First-principles data

cesium sodium cobalt fluoride Cs2NaCoF6 [#225] by PBEsol (remark: doubtful) => unit cell volume (40 atoms) 645.5 Å³
senarmontite (Sb2O3) by r2SCAN => unit cell volume 1442 Å³, number of formula units Z 16
cubic perovskite LiWO3 [#221] by PBEsol => unit cell volume 57.79 Å³, number of atoms in the cell 5
cesium palladium hydride Cs2PdH2 [#139] by PBEsol => unit cell volume (Z = 2) 255.2 Å³